Computed values

Formula	Symmetry	Theory	Result
K$_{3}$GeBS$_{5}$	P$\bar{1}$	HSE06 hybrid DFT	theoretical smallest direct gap 3.71 eV
NiHgBaF$_{6}$	P$\bar{3}$1c	HSE06 hybrid DFT	theoretical smallest direct gap 4.25 eV; bandgap calculated with spin–orbit coupling (SOC) 4.17 eV
Al$_{2}$TeSeCl$_{2}$	Cm	HSE06 hybrid DFT	theoretical smallest direct gap 3.28 eV; bandgap calculated with spin–orbit coupling (SOC) 3.15 eV; theoretical smallest direct gap including spin–orbit coupling (SOC) 3.15 eV
SrNb2O4	Pbcm	HSE06 hybrid DFT	theoretical smallest direct gap 2.26 eV
PuCa$_{2}$O$_{6}$	Pnnm	HSE06 hybrid DFT	theoretical smallest direct gap 2.43 eV
Mo$_{4}$LuNa$_{5}$O$_{16}$	I4$_{1}$/a	HSE06 hybrid DFT	theoretical smallest direct gap 5.29 eV; bandgap calculated with spin–orbit coupling (SOC) 5.28 eV
CuGdKO$_{3}$	C2/m	r²SCAN+U+rVV10	theoretical smallest direct gap 1.90 eV
NiGd$_{6}$Cl$_{10}$	P$\bar{1}$	HSE06 hybrid DFT	theoretical smallest direct gap 1.04 eV
K2FeSe2	Ibam	HSE06 hybrid DFT	theoretical smallest direct gap 1.87 eV
C$_{15}$H$_{16}$N$_{4}$O$_{4}$	C222$_{1}$	HSE06 hybrid DFT	theoretical smallest direct gap 3.38 eV; bandgap calculated with spin–orbit coupling (SOC) 3.24 eV
Al$_{2}$ZnTe$_{2}$Se$_{2}$	P1	HSE06 hybrid DFT	theoretical smallest direct gap 2.78 eV; bandgap calculated with spin–orbit coupling (SOC) 2.62 eV; theoretical smallest direct gap including spin–orbit coupling (SOC) 2.62 eV
Al$_{2}$MnSi	P4$_{2}$/mnm	r2SCAN meta-GGA	theoretical smallest direct gap 0.57 eV